DFT results

Within DFT (LDA), Cu2HgSiSSe3 (Cm) is found to have a conventional cell volume of 336.7 Å³, a number of atoms in the cell of 16 and a volume per atom of 21.04 Å³.

Within DFT-PBEsol, ordered MoGe0.5Sn0.5 (R-3m) is found to have a conventional cell volume (hexagonal axes, 24 atoms) of 515.7 Å³.

Os3Fe (P6_3/mmc) was studied in DFT-r2SCAN, where its conventional cell volume equals 106.6 Å³, its number of atoms in the cell equals 8 and its volume per atom equals 13.32 Å³.

Within DFT-r2SCAN, CaY4ReIr2AlH24 (R3m) is found to have a conventional cell volume (hexagonal axes, Z = 3) of 1001 Å³.